1. Al2B3N5 [R3m]: DFT-LDA unit cell volume (hexagonal axes) 225.9 Å³, number of formula units Z 3
2. Sc5GaN6 [Cm]: DFT (PBEsol) volume of the unit cell (Z = 2) 329.0 Å³, volume per atom 13.71 Å³
3. corundum-type In2O3 [R-3c]: DFT (PBE) volume of the conventional unit cell (hexagonal axes) 394.7 Å³, number of formula units Z 6
4. NiCo3Sn6Te6 [P1]: r2SCAN meta-GGA conventional cell volume 771.8 Å³, number of formula units Z 2
5. AuZn2Al [I-4m2]: PET-OMat-S (machine-learned potential) conventional cell volume (Z = 2) 126.5 Å³, volume per atom 15.81 Å³
6. Ga3Al2P4Sb [R3m]: GFN1-xTB (tight binding) cell volume V (hexagonal axes) 692.9 Å³, number of formula units Z 3
7. PbSi7 [Pm]: PET-OMAD-S (machine-learned potential) unit cell volume 175.7 Å³, number of atoms in the cell 8
8. CO (carbon monoxide) [Pnma]: rVV10 (remark: doubtful: two programs disagree under rVV10) unit cell volume 152.3 Å³, number of formula units Z 4
9. CoNiGe [P-62m]: r2SCAN meta-GGA unit-cell volume (Z = 3) 103.0 Å³, volume per atom 11.45 Å³
10. LiNbO2 (lithium niobite) [P6_3/mmc]: vdW-DF-cx cell volume V 76.71 Å³, number of formula units Z 2
11. LiCuZn2 [Immm]: AM05 conventional cell volume 97.72 Å³, number of formula units Z 2, volume per atom 12.21 Å³
12. Mg3Y4Ag [P4/mmm]: DFT (PBEsol) volume of the conventional unit cell (8 atoms) 203.4 Å³